Computed values

AcPuTe2 [R-3m] by r²SCAN+rVV10 -> formation energy from the elements -1.6 eV/atom
W2RhIr9 intermetallic [P4/mmm] by r2SCAN meta-GGA -> plasma frequency ωp 5.12 eV, rms band velocity at the Fermi level 4.49 ×10⁵ m/s, ρ0 × λ 9.40 ×10⁻¹⁶ Ω m², min. plasma freq. 3.56 eV, largest principal plasma frequency 5.74 eV, electrical resistivity times electron mean free path (ρ·λ) for transport along the best axis 7.62 ×10⁻¹⁶ Ω m²
Cr3BS6 [Pnma] by r²SCAN+rVV10 -> highest magnetic moment on any atom 2.60 Bohr magnetons, net magnetization 0.00 T, E(lowest non-FM order) − E(FM) -19.8 meV per magnetic atom
InSb3 (indium antimonide) [Amm2] by r²SCAN+rVV10 -> L* (CIELAB colour) 87, colour parameter a* 0.00, CIE b* -1, CIE 1976 a,b chroma 1